Computed values

## CdZn7O8 (#8)
hybrid DFT (HSE06) results
magnetic moment: 0.00 μB/formula unit

## Tl2TiFCl4 (#123)
BEEF-vdW results
remark: another spin order may be lower
magnetic moment: 1.00 μB/formula unit

## TiTa2Ni2C3 (#139)
DFT (r2SCAN) results
magnetic moment: 0.00 μB/formula unit

## Rb3CrO8 (#121)
DFT-PBEsol results
magnetic moment: 1.00 μB/formula unit

## Sr4Ca3Cd4Sb4Te5 (R-3m)
r2SCAN+rVV10 results
magnetic moment: 0.00 μB/formula unit

## CrRuB8 (#18)
DFT (r2SCAN) results
magnetic moment: 0.00 μB/formula unit

## Na2NiO2 (I4/mmm)
r2SCAN+rVV10 results
magnetic moment: 0.00 μB/formula unit

## ZrTiCo2 (#225)
DFT (LDA) results
magnetic moment: 0.00 μB/formula unit

## LuNiBN (P4/nmm)
DFT (r2SCAN) results
magnetic moment: 0.00 μB/formula unit

## CoNiBe6 (#123)
DFT (r2SCAN) results
remark: the magnetic order is undecided
magnetic moment: 1.02 μB/formula unit

## Ba6Cu4Sc3InO10Se4 (Amm2)
DFT (r2SCAN) results
magnetic moment: 0.00 μB/formula unit

## L12 Pt3Mn (Pm-3m)
DFT-PBE results
magnetic moment: 4.29 μB/formula unit

## CaHg2Cl4 (#14)
r2SCAN+rVV10 results
magnetic moment: 0.00 μB/formula unit

## K2PtAt6 (I4/mmm)
r2SCAN+rVV10 results
magnetic moment: 0.00 μB/formula unit

## BaCrS2 (P4/nmm)
HSE12s results
remark: other calculations of this phase find no net moment
magnetic moment: 4.0 μB/formula unit

## Ta5VAu2 (#115)
DFT-PBEsol results
remark: another spin order may be lower
magnetic moment: 1.73 μB/formula unit

## NbIrCo4 (F-43m)
HSEsol results
magnetic moment: 7.97 μB/formula unit

## HgGa2S2 (#166)
r2SCAN+rVV10 results
magnetic moment: 0.00 μB/formula unit

## Ta2Nb2Fe (#139)
DFT (r2SCAN) results
remark: another spin order may be lower
magnetic moment: 0.70 μB/formula unit

## PdSi4Se8 (P-4)
r2SCAN+rVV10 results
magnetic moment: 0.00 μB/formula unit

## 1T-HfSe2 (P-3m1)
r2SCAN+rVV10 results
magnetic moment: 0.00 μB/formula unit

## Sr2FeNbO6 (#127)
r2SCAN+U results
magnetic moment: 0.00 μB/formula unit

## HP-Bi2O3
r2SCAN+rVV10 results
magnetic moment: 0.00 μB/formula unit

## Ca6Cu2Zn (#71)
DFT (r2SCAN) results
magnetic moment: 0.51 μB/formula unit

## CaPo (Fm-3m)
hybrid DFT (HSE06) results
magnetic moment: 0.00 μB/formula unit

## Fr2CoSe2 (#72)
r2SCAN+rVV10 results
magnetic moment: 0.00 μB/formula unit

## HfIBr2 (Pmmn)
r2SCAN+rVV10 results
magnetic moment: 0.00 μB/formula unit

## Mn7Co (#166)
DFT-PBEsol results
remark: another spin order may be lower
magnetic moment: 9.28 μB/formula unit

## Rb2HfO3 (#4)
r2SCAN0 results
magnetic moment: 0.00 μB/formula unit

## CoMnI4 (#17)
r2SCAN+U results
magnetic moment: 0.00 μB/formula unit

## CaMnTc2O6 (Pc)
r2SCAN+U results
magnetic moment: 0.00 μB/formula unit

## ScGeSi (Cmcm)
DFT (r2SCAN) results
magnetic moment: 0.00 μB/formula unit